## Ca3Sc2Si3O12 (Ia-3d)
G0W0 from r²SCAN results
theoretical direct QP gap (G₀W₀+SOC): 7.40 eV
theoretical G0W0+SOC direct–fundamental gap difference: 0.00 eV

## BeCdS2 (Pna21)
G0W0 from r²SCAN (with r²SCAN's spin-orbit coupling added) results
theoretical direct QP gap (G₀W₀+SOC): 4.02 eV
theoretical G0W0+SOC direct–fundamental gap difference: 0.00 eV

## Li3Nb2O6V (Cmcm)
G0W0 from r²SCAN (with r²SCAN's spin-orbit coupling added) results
theoretical direct QP gap (G₀W₀+SOC): 1.90 eV
theoretical G0W0+SOC direct–fundamental gap difference: 0.00 eV